| crystal | symmetry | case | method | result |
|---|---|---|---|---|
| SiSnO4 | Cmmm | - | r2SCAN | frequency of the lowest Γ-point optical mode (negative values denote imaginary frequencies) 150.2 cm-1; directionally averaged lattice thermal conductivity κ_L at 300 K 29.97 W m⁻¹ K⁻¹; mean κ_lat of the monoisotopic crystal at T = 300 K 31.16 W m⁻¹ K⁻¹ |
| C11b Cr2Al | I4/mmm | +1.6% (110) biaxial strain | HISS | frequency of the lowest Γ-point optical mode (negative values denote imaginary frequencies) 252.0 cm-1 |
| SrCu2Al | P63/mmc | - | PBEsol | frequency of the lowest Γ-point optical mode (negative values denote imaginary frequencies) 45.98 cm-1; ρ_ph(300 K) in the ab plane 7.566 uOhm cm; c-axis electron-phonon resistivity at 300 K 37.69 uOhm cm; electron-phonon coupling constant λ 0.299; conduction-electron mean free path at 300 K 11.99 nm |
| La4S2TeSeH4 | C2/m | -0.75% biaxial strain in the (010) plane | r2SCAN | frequency of the lowest Γ-point optical mode (negative values denote imaginary frequencies) 83.50 cm-1; mean high-frequency relative permittivity 7.368; mean long-wavelength refractive index 2.714 |
| MgZrTiO5 | Cmc21 | pressurized to 8 GPa | r2SCAN | frequency of the lowest Γ-point optical mode (negative values denote imaginary frequencies) 104.1 cm-1; mean high-frequency relative permittivity 4.165; mean long-wavelength refractive index 2.041 |
| TaTiGe2Si2 | C2 | - | PET-OMAD-S (machine-learned potential) | frequency of the lowest Γ-point optical mode (negative values denote imaginary frequencies) 132.1 cm-1 |
| CaNb2Ru3 | P4/mmm | - | PBEsol | frequency of the lowest Γ-point optical mode (negative values denote imaginary frequencies) 78.55 cm-1; ρ_ph(300 K) in the ab plane 29.02 uOhm cm; c-axis electron-phonon resistivity at 300 K 23.68 uOhm cm; electron-phonon coupling constant λ 0.186; conduction-electron mean free path at 300 K 17.23 nm |
| AlNbO4 | Pnc2 | +2.4% uniaxial strain parallel to [100] | HSE06 | frequency of the lowest Γ-point optical mode (negative values denote imaginary frequencies) 147.0 cm-1 |
| BiCuSeO | P4/nmm | - | r2SCAN | frequency of the lowest Γ-point optical mode (negative values denote imaginary frequencies) 39.87 cm-1 |
| CaAl2S4 | I422 | - | HSE06 | frequency of the lowest Γ-point optical mode (negative values denote imaginary frequencies) 66.23 cm-1 |
| BaMg2O3 | Immm | at 8 GPa | r2SCAN | frequency of the lowest Γ-point optical mode (negative values denote imaginary frequencies) 131.4 cm-1; directionally averaged lattice thermal conductivity κ_L at 300 K 15.04 W m⁻¹ K⁻¹; mean κ_lat of the monoisotopic crystal at T = 300 K 15.40 W m⁻¹ K⁻¹ |
| ZrTiCo2Cu2In2 | P-4m2 | - | PBEsol | frequency of the lowest Γ-point optical mode (negative values denote imaginary frequencies) 62.90 cm-1 |
| Na3Ag2AuF6 | C2/m | -1.6% (001) biaxial strain | PBEsol | frequency of the lowest Γ-point optical mode (negative values denote imaginary frequencies) 41.28 cm-1; mean high-frequency relative permittivity 3.607; mean long-wavelength refractive index 1.899 |
| NaScGeBr3Cl3 | P1 | - | r2SCAN | frequency of the lowest Γ-point optical mode (negative values denote imaginary frequencies) 35.60 cm-1; mean high-frequency relative permittivity 3.763; mean long-wavelength refractive index 1.940 |
| Mn3CdN | Pm-3m | in the Mn3ZnN lattice | PBEsol | frequency of the lowest Γ-point optical mode (negative values denote imaginary frequencies) 124.1 cm-1 |
| Al3AsSb2 | Imm2 | pressurized to 4.5 GPa | r2SCAN | frequency of the lowest Γ-point optical mode (negative values denote imaginary frequencies) 64.90 cm-1; directionally averaged lattice thermal conductivity κ_L at 300 K 41.71 W m⁻¹ K⁻¹; mean κ_lat of the monoisotopic crystal at T = 300 K 42.60 W m⁻¹ K⁻¹ |
| Si3Ge7 | R3m | +2% (0001) biaxial strain | PBEsol | frequency of the lowest Γ-point optical mode (negative values denote imaginary frequencies) 47.73 cm-1 |
| L12 TiRh3 | - | - | r2SCAN | frequency of the lowest Γ-point optical mode (negative values denote imaginary frequencies) 168.7 cm-1 |
| AlB2P2As | I-4m2 | - | PET-OMat-S (machine-learned potential) | frequency of the lowest Γ-point optical mode (negative values denote imaginary frequencies) 158.8 cm-1; directionally averaged lattice thermal conductivity κ_L at 300 K 119.8 W m⁻¹ K⁻¹; in-plane (⊥ c) lattice thermal conductivity at 300 K 144.0 W m⁻¹ K⁻¹; mean κ_lat of the monoisotopic crystal at T = 300 K 122.0 W m⁻¹ K⁻¹ |
| TiMoNi | I4mm | - | SevenNet-0 (machine-learned potential) | frequency of the lowest Γ-point optical mode (negative values denote imaginary frequencies) 112.8 cm-1 |
| TaPt2 | Cmcm | +1.5% uniaxial strain parallel to [100] | HSE06 | frequency of the lowest Γ-point optical mode (negative values denote imaginary frequencies) 45.67 cm-1 |
| Mo2RhNi | P4/mmm | - | PET-OMat-S (machine-learned potential) | frequency of the lowest Γ-point optical mode (negative values denote imaginary frequencies) 131.6 cm-1 |
| Be5Ti | P6/mmm | - | optPBE-vdW | frequency of the lowest Γ-point optical mode (negative values denote imaginary frequencies) 275.6 cm-1 |
| Hg6S4SeTe | P3m1 | - | PET-OMat-S (machine-learned potential) | frequency of the lowest Γ-point optical mode (negative values denote imaginary frequencies) 14.95 cm-1 |